Computed values

| Crystal | Symmetry | System | Theory | Result |
|---|---|---|---|---|
| sinoite (disilicon dinitride oxide) | - | +1% uniaxial strain parallel to [010] | DFT-PBEsol | maximum first-shell bond length around silicon 1.738 Å; average strain perpendicular to the loading direction -0.162 % |
| PtNi3Ge2Si2 | Pm | -1.5% biaxial strain in the (001) plane | DFT-PBE | maximum first-shell bond length around silicon 2.752 Å; relative change in the (001) interplanar spacing 1.851 % |
| GeSi | Pmma | under biaxial strain of -0.5% in the (001) plane | DFT (r2SCAN) | maximum first-shell bond length around silicon 2.396 Å; relative change in the (001) interplanar spacing 0.355 % |